Calculated properties

According to GFN1-xTB (tight binding), indium(III) phosphide in P4₂/mnm has a unit-cell volume of 226.7 Å³ and a number of formula units Z of 4. According to LDA, Cs₂SnClBr₅ in I4mm has a volume of the unit cell of 565.1 Å³ and a number of atoms in the cell of 18. According to r²SCAN, Zr₄Au₂In₅ in P2/m has a unit cell volume (Z = 1) of 234.9 Å³. According to r²SCAN, LiPd₂Si in Fm-3m has a conventional cell volume of 205.8 Å³ and a number of atoms in the cell of 16. At the PET-MAD-S 1.6+D3(BJ) (machine-learned potential) level, rhombohedral antimony triselenide shows a volume of the unit cell (hexagonal axes, 15 atoms) of 405.9 Å³ and a volume per atom of 27.06 Å³. According to PBEsol, MgCdHgZnTe4 in Pm has a unit cell volume of 259.0 Å³ and a number of formula units Z of 1. According to EAM (force field), WPd4 in R-3m has a unit cell volume (hexagonal axes) of 232.5 Å³ and a number of formula units Z of 3. At the HSE06 level, Cu3Au-type HfIr₃ shows a unit-cell volume of 60.74 Å³, a number of formula units Z of 1 and a volume per atom of 15.18 Å³. According to PET-OMat-S (machine-learned potential), Li₂YBiTe₄ in P2/m has a cell volume V of 236.0 Å³ and a number of atoms in the cell of 8. At the SG4 level, Cu₆PbWTe₈ in F-43m shows a cell volume (Z = 4) of 1703 Å³. According to PBEsol, ZrNbCN in P4/mmm has a cell volume (Z = 1) of 46.01 Å³. At the r²SCAN+U level, GaTi₃O₆ in Cmmm shows a unit cell volume of 1005 Å³ and a number of formula units Z of 8. According to r²SCAN, Ag2Cu7O8 in C2/m has a conventional cell volume (Z = 2) of 389.0 Å³ and a volume per atom of 11.44 Å³. According to r²SCAN, Hf₆ZrTiRh₄ in I4mm has a conventional cell volume of 438.5 Å³, a number of atoms in the cell of 24 and a volume per atom of 18.27 Å³. According to rev-vdW-DF2, hexagonal close-packed terbium metal has a unit cell volume of 61.94 Å³ and a number of atoms in the cell of 2. According to HSE06, PtCu₄ in I4/m has a cell volume V of 127.0 Å³, a number of formula units Z of 2 and a volume per atom of 12.70 Å³. At the PBEsol level, InGaAlBSb₄ in I-4 shows a volume of the unit cell of 430.6 Å³ and a number of formula units Z of 2. According to r²SCAN, Ba₃NiON₂ in P4/mmm has a volume of the unit cell of 149.7 Å³, a number of formula units Z of 1 and a volume per atom of 21.38 Å³. At the PBE+D3(BJ) level, SnPtS₄ in P2/m shows a conventional cell volume (6 atoms) of 119.9 Å³ and a volume per atom of 19.98 Å³. At the r²SCAN level, Pb2CGe in R3m shows a unit-cell volume (hexagonal axes, 12 atoms) of 302.5 Å³. According to PBEsol, HfNi₂Si₂ in I4/mmm has a volume of the unit cell of 132.4 Å³, a number of formula units Z of 2 and a volume per atom of 13.24 Å³. According to r²SCAN+U, AlV₃O₉ in C2/c has a cell volume V of 756.1 Å³, a number of atoms in the cell of 52 and a volume per atom of 14.54 Å³. According to r²SCAN, Sr₄Hf₃O₁₀ in I4/mmm has a volume of the unit cell (Z = 2) of 492.3 Å³. According to HSE12, Li₅PTe in P4/mmm has a unit cell volume of 117.6 Å³ and a number of formula units Z of 1. According to PBE, γ-zirconium monohydride has a unit cell volume (4 atoms) of 52.06 Å³. At the r²SCAN level, Al₄PAsSb₂ in P3m1 shows a unit cell volume of 203.3 Å³ and a number of formula units Z of 1. At the MEAM (force field) level, MnFeCo in I4mm shows a unit cell volume of 69.92 Å³, a number of formula units Z of 2 and a volume per atom of 11.65 Å³. At the r²SCAN level, Mg₂V₃S₅ in P-3m1 shows a cell volume V of 165.8 Å³, a number of atoms in the cell of 10 and a volume per atom of 16.58 Å³. At the HSE06 level, SrPb₅Te₆ in C2/m shows a unit cell volume of 843.8 Å³, a number of formula units Z of 2 and a volume per atom of 35.16 Å³. According to r²SCAN, Ag₅Pd₃ in P2/m has a volume of the unit cell of 130.2 Å³, a number of formula units Z of 1 and a volume per atom of 16.28 Å³. At the PBEsol level, VCo₅Cu₂ in I4/mmm (remark: doubtful) shows a unit-cell volume of 171.6 Å³, a number of formula units Z of 2 and a volume per atom of 10.73 Å³. At the HSE06 level, Ca4(CN2)N2 in P2/m shows a cell volume V of 143.8 Å³ and a number of formula units Z of 1.